First-principles data

Crystal	Symmetry	Functional	Result
AgF₄Li₃Pb₄Te₄	I4̄2m	PET-MAD-S 1.6 (machine-learned potential)	conventional cell volume (Z = 2) 712.0 Å³
AsBa₂HgSb	P2₁/m	HSE03	unit cell volume 373.1 Å³; number of formula units Z 2
cerium hafnium oxide (Ce₃HfO₈)	Pm3̄m	DFT (PBE)	unit-cell volume (12 atoms) 154.6 Å³; volume per atom 12.89 Å³
Nb3Mo2Rh	P4/mmm	r²SCAN+SOC	unit cell volume 98.88 Å³; number of atoms in the cell 6; volume per atom 16.48 Å³
LiI·H2O	Pmma	r²SCAN+rVV10	unit cell volume (Z = 2) 151.4 Å³
intermetallic PdAg	P6̄m2	optB88-vdW	conventional cell volume 32.61 Å³; number of formula units Z 1
intermetallic LaYAg₂	P4/mmm	r2SCAN meta-GGA	unit cell volume 102.8 Å³; number of formula units Z 1
lithium niobium oxide (LiNbO₂)	R3m	r2SCAN meta-GGA	unit cell volume (hexagonal axes) 115.4 Å³; number of atoms in the cell 12
Pd2HgAg	C2/m	r2SCAN meta-GGA	volume of the conventional unit cell 134.4 Å³; number of atoms in the cell 8
zirconium titanium iodide (ZrTiI₈)	P2	PET-OMAD-S+D3(BJ) (machine-learned potential)	unit cell volume 340.1 Å³; number of formula units Z 1
wurtzite GeSi	-	r2SCAN meta-GGA	cell volume V (4 atoms) 85.16 Å³
GeSiSn	P3̄m1	r2SCAN meta-GGA	unit cell volume 153.6 Å³; number of formula units Z 2
tantalum tungsten nitride (Ta₅WN₃)	Cm	PET-OMAD-S (machine-learned potential)	unit cell volume (Z = 2) 232.2 Å³
Li₄O₅Se	C2/c	HSE06 hybrid DFT	unit cell volume 384.8 Å³; number of formula units Z 4
CsRb3Np2S6	C2/m	r²SCAN+rVV10	cell volume 735.4 Å³; number of atoms in the cell 24; volume per atom 30.64 Å³
AsCsNa₂O₄	I4̄2m	PET-MAD-S 1.6 (machine-learned potential)	volume of the conventional unit cell 266.3 Å³; number of formula units Z 2